| Compound | Space group | Method | Result |
|---|---|---|---|
| antiperovskite InSc3C | Pm-3m, No. 221 | LDA | conventional cell volume (5 atoms) 88.42 Å³ |
| AuGe7V16O48 | P-1, No. 2 | r²SCAN+U | unit cell volume (Z = 1) 738.0 Å³; volume per atom 10.25 Å³ |
| Hf2Ti2Al3 | P6/mmm | LDA | conventional cell volume (Z = 1) 117.5 Å³ |
| ZrHfN2O | I4mm, No. 107 | MS0 | conventional cell volume (Z = 2) 173.7 Å³; volume per atom 17.37 Å³ |
| calcium molybdenum phosphide CaMo3P | P4/nmm, No. 129 | r2SCAN | unit cell volume 531.3 Å³; number of atoms in the cell 30 |
| lanthanum rhodium nitride LaRhN | P4_2/mmc, No. 131 | r2SCAN | volume of the conventional unit cell (Z = 2) 108.0 Å³ |
| Fe-Co-Ni compound FeCo2Ni2 | I4/mmm, No. 139 | MACE-MPA-0 (machine-learned potential) | unit cell volume 111.1 Å³; number of formula units Z 2; volume per atom 11.11 Å³ |
| Hg5SSeTe3 | R3m, No. 160 | PBEsol | volume of the unit cell (hexagonal axes) 948.1 Å³; number of formula units Z 3 |
| thallium gold bromide TlAuBr6 | P-1, No. 2 | r²SCAN+rVV10 | unit cell volume (Z = 1) 254.6 Å³ |
| GaInNAs | P3m1, No. 156 | PET-OMat-S (machine-learned potential) | unit cell volume 78.07 Å³; number of atoms in the cell 4 |
| tetragonal Na3PS4 | P-421c | BEEF-vdW | cell volume V (Z = 2) 350.1 Å³ |
| WV4C4N | R-3m, No. 166 | PBEsol | unit cell volume (hexagonal axes, 30 atoms) 270.3 Å³; volume per atom 9.011 Å³ |
| strontium niobium oxide SrNbO3 | R-3m, No. 166 | PBEsol | unit cell volume (hexagonal axes, 15 atoms) 194.7 Å³ |
| calcium iridium silicide CaIr3Si2 | P6/mmm, No. 191 | r2SCAN | unit cell volume 97.62 Å³; number of atoms in the cell 6 |
| Sn2PbS2Se | Cmc2_1, No. 36 | PET-MAD-S 1.6 (machine-learned potential) | cell volume V 687.3 Å³; number of atoms in the cell 24 |
| Hf-Zr-Mo-Ir compound HfZrMoIr | F-43m, No. 216 | PBEsol | volume of the conventional unit cell (16 atoms) 276.1 Å³ |